DFT results

When GeSi7 (R-3m) is calculated with r2SCAN, the DOS within ~0.4 eV of E_F is 0.429 states/eV per atom.

We ran r2SCAN on Zn4Pd4Zr3 (Immm) and found that its density of states at the Fermi energy is 0.65 per eV per atom.

When AgPdNi (P4/nmm) is calculated with r2SCAN, the ΔE_f is 0.00 eV/atom.

When CuAsSe2 (Pnma) is calculated with r2SCAN+rVV10, the absolute value of eQV_zz/h at the arsenic nucleus is 109 MHz and the highest As NQR frequency is 54.8 MHz.